First-principles data

r2SCAN gives AgBaSeF (Cmme) a volumetric mass density of 5.98 g/cm3, an energy relative to competing phases of 26 meV atom⁻¹ and an E_coh per atom of 4.32 eV per atom.
PBEsol predicts that Au5Sb (R32) (+0.8% biaxial strain in the (0001) plane) (remark: doubtful) has a c of 13.87 Å.
r2SCAN predicts that FeGe2 (iron digermanide) (Fm-3m) has a volumetric mass density of 6.92 g/cm3, an energy relative to competing phases of 244 meV atom⁻¹, an E_coh per atom of 3.93 eV per atom and a DOS at EF of 0.53 per eV per atom. Experimentally, FeGe2 (tetragonal, I4/mcm) has a density of 7.7 g/cm³.
r2SCAN gives CdCuNa (Imma) a magnetic moment of 0.00 μB/atom.
PBEsol gives NbSiC2 (P3m1) a c33 of 368.5 GPa, a c44 of 58.10 GPa, an intraband plasma frequency ωp (isotropic average) of 4.109 eV, a Drude ħω_p (ab-plane component) of 3.867 eV, a free-carrier plasma energy in the c direction of 4.556 eV and a bulk resistivity × MFP, directional mean of 10.26 10⁻¹⁶ Ω m².
r2SCAN predicts that Na3Cu2(PO4)3 (C2/c) has a maximum atomic magnetic moment μ_max of 1.04 μ_B, a magnetisation μ0M of 0.00 T and an E(lowest non-FM order) − E(FM) of -70 meV per magnetic atom.
r2SCAN gives Ti5Si2C3 MAX phase a compression modulus of 185 GPa.
r2SCAN gives hP6-tungsten diboride a magnetic moment of 0.00 μB/atom.